Simulation summary

r2SCAN+rVV10 gives Pt2SnSe3 [P-3m1, No. 164] a cell volume V of 253.3 Å³ and a number of formula units Z of 2.
r2SCAN+rVV10 gives RbAg2U2S6 [P-1, No. 2] a unit cell volume (Z = 1) of 280.2 Å³ and a volume per atom of 25.47 Å³.
PBEsol predicts that Zr4Cu [C2/m, No. 12] has a cell volume (10 atoms) of 200.3 Å³.
HSE06 gives La8Sc2Sb2SeS3 [C2/m, No. 12] a unit cell volume of 953.5 Å³ and a number of formula units Z of 2.
r2SCAN+D4 predicts that Bi2I4O13 [P212121, No. 19] has a volume of the unit cell (Z = 4) of 1183 Å³ and a volume per atom of 15.57 Å³.
SevenNet-0 (machine-learned potential) predicts that zinc metavanadate [C2, No. 5] has a unit cell volume of 264.0 Å³ and a number of formula units Z of 2.
PBEsol predicts that VPd3 [P63/mmc, No. 194] has a unit-cell volume of 112.6 Å³ and a number of formula units Z of 2.
PBEsol predicts that PdS2F [C2221, No. 20] has a volume of the conventional unit cell (16 atoms) of 256.2 Å³.
MACE-MPA-0 (machine-learned potential) predicts that Pt4AgCuIn2 [P4/mmm, No. 123] has a volume of the unit cell (8 atoms) of 131.9 Å³ and a volume per atom of 16.48 Å³.
PBEsol predicts that La4Ag2As4SO [Cm, No. 8] has a unit cell volume (Z = 2) of 556.5 Å³.
PBE predicts that PdTe2 [Pa-3] has a cell volume (12 atoms) of 298.7 Å³.
HSE06 gives lithium [Im-3m, No. 229] a unit cell volume of 41.18 Å³, a number of atoms in the cell of 2 and a volume per atom of 20.59 Å³.